First-principles data

VFeRhPt (Pmmm) was studied in GGA-PBEsol (remark: doubtful), where its conventional cell volume (Z = 1) equals 52.53 Å³.
GaAlP2 (P-4m2, no. 115) was studied in rSCAN, where its conventional cell volume equals 82.08 Å³ and its number of formula units Z equals 1.
Within r²SCAN, YFeCo (Imma, no. 74) is found to have a conventional cell volume (Z = 4) of 193.4 Å³.
Within optB88-vdW, TaAl (Immm, no. 71) is found to have a conventional cell volume of 139.7 Å³ and a number of formula units Z of 4.
NaSr17Cu18P18 (P-3m1) was studied in r²SCAN, where its conventional cell volume (54 atoms) equals 1112 Å³ and its volume per atom equals 20.59 Å³.
Within GGA-PBEsol, RuRhCoAl3 (P3m1, no. 156) is found to have a conventional cell volume (Z = 1) of 75.28 Å³.
ZrAs2 (Pnma, no. 62) was studied in PET-MAD-S 1.6 (machine-learned potential), where its conventional cell volume (Z = 4) equals 231.5 Å³.
YMg2Zr5CN7 (I4mm, no. 107) was studied in r²SCAN, where its conventional cell volume equals 388.8 Å³ and its number of atoms in the cell equals 32.
Within r2SCAN+rVV10, AuB26N27 (Cm, no. 8) is found to have a conventional cell volume (Z = 2) of 1004 Å³.
Within SevenNet-l3i5 (machine-learned potential), ScCuIn (P63/mmc, no. 194) is found to have a conventional cell volume (6 atoms) of 112.8 Å³.
Within r²SCAN, ZrNiZn4 (Pmma, no. 51) is found to have a conventional cell volume (12 atoms) of 177.8 Å³.
Within r2SCAN+D3(BJ)-ATM, Hf3TiSn8 (P422, no. 89) is found to have a conventional cell volume of 297.9 Å³ and a number of formula units Z of 1.
Within LDA, PtRuNi2Si4 (Pm, no. 6) is found to have a conventional cell volume of 102.4 Å³ and a number of formula units Z of 1.
LaNi3PtGa6 (Amm2, no. 38) was studied in GGA-PBEsol, where its conventional cell volume equals 337.4 Å³, its number of atoms in the cell equals 22 and its volume per atom equals 15.33 Å³.
HfNb4N5 (Immm, no. 71) was studied in PET-MAD-S 1.6 (machine-learned potential), where its conventional cell volume (Z = 2) equals 220.1 Å³.
FeNiB2 (Amm2, no. 38) was studied in CHGNet 0.3.0 (machine-learned potential), where its conventional cell volume (8 atoms) equals 64.36 Å³.
Within OFR2, WPd4 (R-3m) is found to have a conventional cell volume (hexagonal axes, 15 atoms) of 222.0 Å³.
alpha-Li3N was studied in optB88-vdW, where its conventional cell volume equals 43.68 Å³ and its number of atoms in the cell equals 4.
Within GGA-PBEsol, NbTiSi4 (C2/m, no. 12) is found to have a conventional cell volume (24 atoms) of 345.5 Å³.
SrNi2Al3 (P6/mmm, no. 191) was studied in MS-B86bl, where its conventional cell volume equals 104.8 Å³, its number of formula units Z equals 1 and its volume per atom equals 17.46 Å³.
Within TM, TaZrWMo (F-43m, no. 216) is found to have a conventional cell volume of 279.3 Å³ and a number of formula units Z of 4.
1T-TiTe2 was studied in optB86b-vdW, where its conventional cell volume (Z = 1) equals 79.44 Å³.
Zr3Co (Cmcm, no. 63) was studied in GGA-PBEsol, where its conventional cell volume (16 atoms) equals 304.2 Å³.
Within r²SCAN, SrLa12Sn2TcO24 (R3, no. 146) is found to have a conventional cell volume (hexagonal axes) of 2084 Å³ and a number of atoms in the cell of 120.